compound; space group; system; functional; remark; result
Nb2VMo2; R-3m; -; DFT (r2SCAN); -; "mean Bader basin volume (Nb) 15.7 Å³; mean Bader basin volume (V) 11.8 Å³; mean Bader basin volume (Mo) 18.4 Å³"
low-temperature 2H-barium manganite; -; 600 K; r2SCAN+U; -; "frequency below which heat is carried (50%) 237 cm-1; frequency below which heat is carried (90%) 439 cm-1"
monoclinic rubidium gadolinium tungsten oxide RbGdW₂O₈; C2/c; 600 K; DFT (r2SCAN); -; "frequency below which heat is carried (50%) 56 cm-1; frequency below which heat is carried (90%) 418 cm-1"
trigonal intermetallic Zr₂Ni₃AgAl₂; P3m1; -; DFT (r2SCAN); -; "electrons per atom (filled shells, Al 3p) 2.6; band centre from the Fermi level (filled shells, Al 3p) -2.91 eV"
orthorhombic calcium iron nitride Ca₃FeN₃; Cmcm; (110) face, film 12.8 angstroms in thickness; DFT (PBEsol); -; work function 2.57 eV
LuFe4Al8; I4/mmm; u: 6.1, double counting: fixed, bands: pbesol, kelvin: 600; PBEsol+DMFT at 600 K with U = 6.1 eV and a fixed double counting; -; magnetic ions' share of the states at the poorer edge of the gap by DMFT, taken as 0 if there is no gap or a wide band sets it 0.00 %
triclinic C₁₅H₉Cl₂NO₃; P1̄; -; r2SCAN+rVV10; -; "energy above hull 398 meV/atom; cohesive energy 5.17 eV/atom; density 1.69 g/cm³"
orthorhombic ordered Hg₀.₅Cd₀.₅Se; Pmn2₁; -; r2SCAN+rVV10; -; "mean Bader charge (Hg) 0.44 e; mean Bader charge (Cd) 0.81 e; mean Bader charge (Se) -0.62 e"
monoclinic calcium tantalum oxide CaTa₄O₈; Cm; -; DFT (r2SCAN); -; "plasma frequency 1.89 eV; rms Fermi velocity 3.65 ×10⁵ m/s; resistivity times mean free path 52.5 ×10⁻¹⁶ Ω m²; lowest plasma frequency 1.28 eV; highest plasma frequency 2.31 eV; resistivity times mean free path along best axis 39.2 ×10⁻¹⁶ Ω m²"
tetragonal intermetallic SrZn₁₁; I4₁/amd; -; r2SCAN+rVV10; -; "density 7.13 g/cm³; energy above competing phases 14 meV/atom; cohesive energy 1.91 eV/atom; states at Fermi level 0.16 per eV per atom"
CoNi2Sb; P4/mmm; Pb substituting for Sb, 1 in 8; BLYP; -; density of states within about 0.4 eV of the Fermi level 0.945 states/eV per atom
trigonal intermetallic LaYNi₂Ga₂; P3̄m1; -; DFT (r2SCAN); -; "shear modulus 16.0 GPa; Young's modulus 45.2 GPa; Poisson ratio 0.41; density 6.75 g/cm³; hydrostatic bulk modulus 77.8 GPa; universal anisotropy index 1.3"
monoclinic Ca₂N₂F; C2/c; -; DFT (r2SCAN); -; "unscreened plasma energy of free electrons 2.55 eV; least unscreened plasma energy over polarisations 0.29 eV; lowest plasmon 2.23 eV; width of clear window above plasmon 1.09 eV; sunlight absorbed by an opaque piece 63 %; daylight through a 10 nm film 85 %"
scheelite strontium tungstate; I4₁/a; p-type conduction; PBEsol on HSE06 bands + SOC; "The power factor isn't converged with the carriers' mesh of wavevectors; At their thermal speed the carriers would travel less than 0.5 nm between collisions, so transport in bands, which the calculation assumes, doesn't hold"; "density of states mass of all valleys at 300 K 3.7 m_e; effective density of states at 300 K 18 ×10¹⁹ per cm³; modelled Seebeck coefficient at 1e18 per cm3 at 300 K 630 μV/K; electronic permittivity 3.20; static permittivity 9.3; highest phonon energy 114 meV"
orthorhombic Co₂Si(100) deposited on rhombohedral BaNiF₆(101̄0); -; -; r2SCAN+rVV10; this method failed a lab check: work of separation; work of separation 1.68 J/m²
EuGe3I8; P3m1; -; r2SCAN+rVV10; -; magnetic moment 0.58 μB per atom